First-principles data

Formula	Space group	Functional	Computed band gap [eV]	observed
Pd15P2	R-3	r2SCAN	0.00	-
Cs2Rb3IO6	C2/m	HSE06	3.38	-
SrAs	Pbca	HSE06	1.18	-
Ca2RhIrZn	Imm2	r2SCAN	0.00	-
Ta6Ag3Au	Amm2	optB88-vdW	0.00	-
Mg2Ti5N8	C2/m	HSE06	1.19	-
CsInTe2	I4/mcm	HSE06	1.93	band gap = 2.16 eV
Cd4HgS3Se2	Imm2	r2SCAN0	2.26	-